First-principles data

We ran r2SCAN+U on NpLa3O4Cl4 (space group P4mm) and found that its formation energy relative to the convex hull is 2 meV/atom and its theoretical density is 6.13 g/cm³.
We ran r2SCAN on Na2CuP (space group Cmcm) and found that its formation energy relative to the convex hull is 0.0 meV/atom, its E_coh per atom is 2.83 eV atom⁻¹ and its theoretical density is 3.01 g/cm³.
We ran r2SCAN+rVV10 on C9H3Co2FO6 (space group C2/c) and found that its formation energy relative to the convex hull is 171 meV/atom, its E_coh per atom is 5.70 eV atom⁻¹ and its theoretical density is 2.54 g/cm³.
We ran r2SCAN on MgCu2SiS4 (space group I-42m) and found that its formation energy relative to the convex hull is 3 meV/atom, its E_coh per atom is 4.09 eV atom⁻¹ and its theoretical density is 3.44 g/cm³. When MgCu2SiS4 (orthorhombic, Pmn21) is measured, the density is 3.392 g/cm³ (from X-ray cell).
When RbAuBr3 (space group C2/m) is calculated with r2SCAN+rVV10, the formation energy relative to the convex hull is 0.0 meV/atom, the E_coh per atom is 2.78 eV atom⁻¹, the theoretical density is 5.35 g/cm³ and the ΔEf with SOC is -0.955 eV atom⁻¹.
We ran r2SCAN on Ru2Ba3LiO9 (space group Cmcm) and found that its formation energy relative to the convex hull is 0.0 meV/atom, its E_coh per atom is 5.21 eV atom⁻¹ and its theoretical density is 6.19 g/cm³.
When PuCuFrS3 (space group Cmcm) is calculated with r2SCAN+rVV10, the formation energy relative to the convex hull is 0.0 meV/atom, the theoretical density is 6.54 g/cm³ and the ΔEf with SOC is -1.510 eV atom⁻¹.
We ran r2SCAN on β-sodium diuranate and found that its formation energy relative to the convex hull is 0.0 meV/atom, its E_coh per atom is 6.02 eV atom⁻¹, its theoretical density is 6.56 g/cm³ and its ΔEf with SOC is -3.057 eV atom⁻¹. In experiments on Na2U2O7 (clarkeite, R-3m), the density is 6.39 g/cm³. In experiments on Na2U2O7 (phase not stated), the formation enthalpy is -3203.8 kJ/mol (powder, 298.15 K, solution calorimetry).
When TiMnRb2S4 (space group Fddd) is calculated with r2SCAN+rVV10, the formation energy relative to the convex hull is 30 meV/atom, the E_coh per atom is 4.26 eV atom⁻¹ and the theoretical density is 2.95 g/cm³.
We ran r2SCAN on U2AcRb3O9 (space group P-3m1) and found that its formation energy relative to the convex hull is 23 meV/atom, its E_coh per atom is 5.87 eV atom⁻¹, its theoretical density is 6.94 g/cm³ and its ΔEf with SOC is -3.084 eV atom⁻¹.
When VMgCsCl6 (space group C2) is calculated with r2SCAN+U+rVV10, the formation energy relative to the convex hull is 35 meV/atom and the theoretical density is 2.59 g/cm³.
We ran r2SCAN+rVV10 on RaCs4Cl6 (space group R-3c) and found that its formation energy relative to the convex hull is 67 meV/atom, its E_coh per atom is 3.60 eV atom⁻¹, its theoretical density is 3.73 g/cm³ and its ΔEf with SOC is -2.446 eV atom⁻¹.
We ran r2SCAN+U on KIn2WF8 (space group C2/m) and found that its formation energy relative to the convex hull is 175 meV/atom and its theoretical density is 4.82 g/cm³.
When ordered Sr3Sb1.5As0.5 (space group P2_1/c) is calculated with r2SCAN+rVV10, the formation energy relative to the convex hull is 61 meV/atom, the E_coh per atom is 3.53 eV atom⁻¹, the theoretical density is 4.08 g/cm³ and the ΔEf with SOC is -1.221 eV atom⁻¹.
When BiK4H (space group Cmcm) is calculated with r2SCAN+rVV10, the formation energy relative to the convex hull is 17 meV/atom, the E_coh per atom is 1.85 eV atom⁻¹, the theoretical density is 2.94 g/cm³ and the ΔEf with SOC is -0.415 eV atom⁻¹.
We ran r2SCAN on PmLaO2Cl2 (space group P4mm) (remark: 4f levels left out) and found that its formation energy relative to the convex hull is 5 meV/atom and its theoretical density is 5.66 g/cm³.